Computed values

At the r2SCAN level, HfCoPt6 [#123] shows a magnetic moment of 0.00 μB/formula unit.

According to PBE, NbBe3 [#166] has a magnetic moment of 0.00 μB/formula unit.

At the r2SCAN level, Re2Co2Pd2GaAl [#115] (remark: another spin order may be lower) shows a magnetic moment of 4.77 μB/formula unit.

At the rev-vdW-DF2 level, FeS [P-62c] (remark: other calculations of this phase find no net moment) shows a magnetic moment of 0.66 μB/formula unit.

At the r2SCAN+rVV10 level, CoBTe3 [#129] shows a magnetic moment of 0.00 μB/formula unit.

According to r2SCAN, Mn2CrAs2O9 [#45] has a magnetic moment of 0.00 μB/formula unit.

At the BLYP level, K2RuBr6 [C2/m] (remark: other calculations of this phase find no net moment) shows a magnetic moment of 2.00 μB/formula unit.

At the BLYP level, RuFe2ZnC [#123] (remark: other calculations of this phase find no net moment) shows a magnetic moment of 4.06 μB/formula unit.

According to TPSS, TiMn6Al3As3 [#187] (remark: another spin order may be lower) has a magnetic moment of 11.85 μB/formula unit.

According to r2SCAN, Ba2La3Al2O9 [#139] has a magnetic moment of 0.00 μB/formula unit.

According to r2SCAN+rVV10, Sc3US4 [#166] (remark: the magnetic order is undecided) has a magnetic moment of 2.68 μB/formula unit.

According to SOGGA, IrRh2Co2Pt3 [#69] (remark: another spin order may be lower) has a magnetic moment of 5.42 μB/formula unit.

At the r2SCAN+rVV10 level, MoVS4 [#187] shows a magnetic moment of 0.94 μB/formula unit.

According to PBE+U, Gd2MoC2 [Pnma] (remark: another spin order may be lower) has a magnetic moment of 14.36 μB/formula unit.

At the r2SCAN level, MnCu14In [#38] shows a magnetic moment of 0.00 μB/formula unit.

At the r2SCAN+rVV10 level, SrEr2Se4 [#10] (remark: 4f moments left out) shows a magnetic moment of 0.00 μB/formula unit.

At the OFR2 level, NaLiVF6 [#149] (remark: another spin order may be lower) shows a magnetic moment of 1.00 μB/formula unit.

According to r2SCAN+rVV10, CsKPbSnBr2Cl4 [#2] has a magnetic moment of 0.00 μB/formula unit.

At the PBEsol level, MnCu3Fe6Al6 [#5] (remark: another spin order may be lower) shows a magnetic moment of 3.12 μB/formula unit.

At the r2SCAN level, RbYMnWO6 [P21] shows a magnetic moment of 0.00 μB/formula unit.

According to r2SCAN, Li6Zn4O7 [R3] has a magnetic moment of 0.00 μB/formula unit.

According to r2SCAN+D4, AlSb2S2Br5 [#2] has a magnetic moment of 0.00 μB/formula unit.

At the r2SCAN+rVV10 level, Li2MgCoF6 [#146] (remark: another spin order may be lower) shows a magnetic moment of 3.0 μB/formula unit.

At the r2SCAN+rVV10 level, ScMo2Zn5C2 [#166] shows a magnetic moment of 0.00 μB/formula unit.

According to r2SCAN, Y2NiSi3 [#69] has a magnetic moment of 0.00 μB/formula unit.

At the r2SCAN level, MgFeSn4 [#140] shows a magnetic moment of 0.00 μB/formula unit.

According to r2SCAN, Ca2ScNbO6 [#14] has a magnetic moment of 0.00 μB/formula unit.

According to r2SCAN, FeCo2In2Ga2 [Fmmm] (remark: doubtful) has a magnetic moment of 0.18 μB/formula unit.

According to rev-vdW-DF2, CuS2C2O6H6 [#2] (remark: another spin order may be lower) has a magnetic moment of 1.00 μB/formula unit.

According to r2SCAN+D3(BJ), BaSrCaRuO6 [#216] (remark: not the ground state) has a magnetic moment of 2.0 μB/formula unit.

At the r2SCAN+rVV10 level, In7WSe20 [P1] shows a magnetic moment of 0.00 μB/formula unit.

According to rev-vdW-DF2, titanium beryllide (TiBe12) [#139] has a magnetic moment of 0.00 μB/formula unit.